crystal	symmetry	theory	result
BaCaNb2O6	P4/mmm	PBEsol	volume of the unit cell 131.0 Å³; number of atoms in the cell 10
ordered AlSiTe0.5Se0.5	No. 10	r2SCAN+rVV10	volume of the unit cell (12 atoms) 304.5 Å³; volume per atom 25.37 Å³
KCu4AsS4	P21	r2SCAN	volume of the unit cell (Z = 2) 387.2 Å³
CdZn2MgTe2Se2	No. 6	PET-MAD-S 1.6+D3(BJ) (machine-learned potential)	volume of the unit cell 220.7 Å³; number of formula units Z 1
V2WNbGe2	No. 99	SCAN	volume of the unit cell (Z = 1) 87.98 Å³; volume per atom 14.66 Å³
Ni2AlRu3	No. 156	r2SCAN	volume of the unit cell 75.99 Å³; number of formula units Z 1
Cd3Hg2S3Te2	No. 160	HSE06	volume of the unit cell (hexagonal axes) 879.8 Å³; number of formula units Z 3
TaIrS4	Pmn21	PET-MAD-S 1.6+D3(BJ) (machine-learned potential)	volume of the unit cell 466.6 Å³; number of formula units Z 4
FeDyO3	No. 221	r2SCAN+U	volume of the unit cell (Z = 1) 56.35 Å³; volume per atom 11.27 Å³
Co6ZrSiGe5	P6mm	LAK	volume of the unit cell 171.3 Å³; number of formula units Z 1; volume per atom 13.18 Å³
PdRhSrSb2	No. 129	r2SCAN	volume of the unit cell (Z = 2) 227.2 Å³
BiSb4N35	No. 1	r2SCAN+rVV10	volume of the unit cell 622.4 Å³; number of atoms in the cell 40
Au3Ti6N4	P3m1	r2SCAN	volume of the unit cell (13 atoms) 162.8 Å³
Pd4CoNiIn6	I4/mmm	SevenNet-0 (machine-learned potential)	volume of the unit cell 409.4 Å³; number of formula units Z 2
AlCsC2S6	No. 148	r2SCAN	volume of the unit cell (hexagonal axes) 735.7 Å³; number of formula units Z 3; volume per atom 24.52 Å³
GaY3O	No. 221	optB86b-vdW	volume of the unit cell 101.6 Å³; number of atoms in the cell 5
V2Zn3O8	No. 64	HSE06	volume of the unit cell (Z = 4) 581.8 Å³
Ta5Ge2Si	No. 140	r2SCAN	volume of the unit cell 518.1 Å³; number of formula units Z 4
Al2FeO4	No. 227	B3LYP	volume of the unit cell (Z = 8) 549.9 Å³
Rb2SnSe2O8	No. 166	r2SCAN	volume of the unit cell (hexagonal axes, Z = 3) 628.3 Å³
PdWGe	No. 189	PBEsol	volume of the unit cell (9 atoms) 134.2 Å³
ZrSi2CGe2	No. 8	r2SCAN	volume of the unit cell 215.7 Å³; number of formula units Z 2
Ni4SmC4	No. 86	PBE	volume of the unit cell (Z = 2) 187.7 Å³
ZnMg2O3	No. 36	PBE	volume of the unit cell 293.6 Å³; number of atoms in the cell 24